First-principles data

Formula & Symmetry & Functional & Result \\
\hline
In5AlN6 & Cm, No. 8 & DFT (PBE) & cell volume V (24 atoms) 360.6 Å³ \\
ilmenite-type MnNaCl3 & - & DFT (PBE) & conventional cell volume (hexagonal axes, Z = 6) 719.7 Å³ \\
ZnSiN2 & R-3m, No. 166 & vdW-DF2 & unit cell volume (hexagonal axes, 12 atoms) 113.5 Å³ \\
SrPdSn2Si & I4mm & DFT (PBEsol) & volume of the unit cell 229.3 Å³; number of atoms in the cell 10 \\
CdZnSSe & Pmm2 & LAK & unit cell volume (4 atoms) 100.2 Å³ \\
TiZrPb2O6 & R3m, No. 160 & DFT (r2SCAN) & unit cell volume (hexagonal axes) 405.7 Å³; number of atoms in the cell 30; volume per atom 13.52 Å³ \\
BaHOBr & P63mc, No. 186 & DFT-LDA & conventional cell volume 175.9 Å³; number of formula units Z 2 \\
NiPtMo & Imm2, No. 44 & DFT-LDA & unit-cell volume (6 atoms) 79.27 Å³ \\
Ce2BaRaAs4 & Imma, No. 74 & r2SCAN+rVV10 & volume of the conventional unit cell (Z = 4) 1004 Å³; volume per atom 31.39 Å³ \\
GaLa2N3 & C2/c, No. 15 & DFT (r2SCAN) & unit cell volume (48 atoms) 747.7 Å³; volume per atom 15.58 Å³ \\
PdSrSi3 & I4mm, No. 107 & PET-OMAD-S (machine-learned potential) & cell volume 181.8 Å³; number of atoms in the cell 10; volume per atom 18.18 Å³ \\
Cd4SSe2Te & Pmmm, No. 47 & MACE-MPA-0 (machine-learned potential) & unit cell volume 194.1 Å³; number of formula units Z 1 \\